IrPTe [No. 29] by DFT-HSE06 => calculated minimum direct energy gap 2.08 eV
Zr2P2O12S [No. 9] by DFT-HSE06 => calculated minimum direct energy gap 6.21 eV, calculated band gap including spin-orbit coupling 6.15 eV
C4H14N2O10S2V [No. 2] by DFT-HSE06 => calculated minimum direct energy gap 4.40 eV
PCl5 [P4/n] by r²SCAN+rVV10 => calculated minimum direct energy gap 2.17 eV